Computed values

We ran r²SCAN on Sr₃Ag₉Zn₂ [Immm] and found that its interband ε2 (3 eV) is 3.4 and its interband ε2 (5 eV) is 3.6.